Calculated properties

## Bi3Se2S2Cl (space group C2/m)
perturbation theory (r2SCAN) results
electronic permittivity, as AMSET was given it: 11.2

## Ga$_{9}$As$_{7}$S$_{2}$Cl$_{2}$ (space group Imm2, no. 44), temperature: 300, bands: hse06, carriers: electrons, doping: 19
perturbation theory (r2SCAN) results
electronic permittivity, as AMSET was given it: 7.9

## Tm$_{2}$O$_{2}$Se (space group P-3m1, no. 164), temperature: 300, carriers: holes, doping: 19
perturbation theory (PBEsol) results
electronic permittivity, as AMSET was given it: 5.6

## ordered PdI₀.₅Cl₁.₅ (space group P1, no. 1), temperature: 300, bands: hse06, carriers: holes, doping: 19
perturbation theory (r2SCAN) results
electronic permittivity, as AMSET was given it: 6.9

## ScInSe$_{2}$ (space group R-3m, no. 166), temperature: 600, bands: hse06, carriers: electrons, doping: 19
perturbation theory (r2SCAN) results
electronic permittivity, as AMSET was given it: 10.8

## tetragonal PbTiO3 (space group P4mm), temperature: 300, bands: hse06, carriers: holes, doping: 19
perturbation theory (r2SCAN) results
electronic permittivity, as AMSET was given it: 5.9

## ordered Cd$_{0.5}$Zn$_{0.5}$GeO$_{3}$ (space group R3, no. 146), temperature: 300, carriers: electrons, doping: 19
r2SCAN results
electronic permittivity, as AMSET was given it: 4.1
static permittivity, as AMSET was given it: 14.3
polar phonon's effective energy: 61 meV
longitudinal modulus, as AMSET was given it: 237 GPa

## Ga$_{4}$As$_{3}$SCl (space group Pmn2$_{1}$, no. 31), temperature: 300, bands: hse06, carriers: electrons, doping: 19
perturbation theory (r2SCAN) results
electronic permittivity, as AMSET was given it: 7.6